{"formula": "monoclinic Hg₅CsCl₁₁", "sg": "#12", "xc": "r2SCAN+rVV10", "rms displacement along one axis at 0 K (Cs) [Å]": 0.053, "rms displacement along one axis at 0 K (Hg) [Å]": 0.047, "rms displacement along one axis at 0 K (Cl) [Å]": 0.066}
{"formula": "film of Nb₄O₅(100) on cubic LaAlO₃(110)", "xc": "r2SCAN+rVV10", "shortest distance across [Å]": 1.86, "interface dipole [eV]": 0.65}
{"formula": "film of Ta₂Se₃(10-1) on Cu(110)", "xc": "r2SCAN+rVV10", "work of separation [J/m²]": 1.27, "shortest distance across [Å]": 2.37, "contact potential [eV]": -0.00253}
{"formula": "tetragonal Pt₆FeCr", "sg": "#123", "xc": "DFT-PBEsol", "volume [Å³/atom]": 14}
{"formula": "orthorhombic PdTbAs", "sg": "#62", "case": "electrons in the conduction band", "xc": "r2SCAN+SOC", "remark": "The undoped crystal's own electrons and holes change the coefficient by 10 μV/K or more up to 10¹⁹ per cm³ at 300 K, up to 10²⁰ at 600 K and up to 10²⁰ at 900 K, and the second set's often at heavier doping and lower temperature too. Those values hang on the overlap, and on giving electrons and holes the same relaxation time. r2SCAN can close a real gap. In the DFT code and without spin-orbit coupling, HSE06 gives these bands no gap", "highest power factor over relaxation time (300 K) [×10¹⁰ W/(m K² s)]": 15, "highest power factor over relaxation time (600 K) [×10¹⁰ W/(m K² s)]": 41, "highest power factor over relaxation time (900 K) [×10¹⁰ W/(m K² s)]": 60}
{"formula": "monoclinic ordered In₀.₂Ga₀.₆Al₀.₂", "sg": "#12", "xc": "DFT-r2SCAN", "quadrupole coupling size (Al) [MHz]": 4.78, "highest NQR line (Al) [MHz]": 1.43}
{"formula": "orthorhombic ordered K₀.₅Na₀.₅C", "sg": "#62", "xc": "DFT-HSE06", "theoretical band gap [eV]": 5.5}
{"formula": "AuAgO2", "sg": "R-3m", "xc": "RPA@r2SCAN", "formation energy [eV/atom]": 0.2}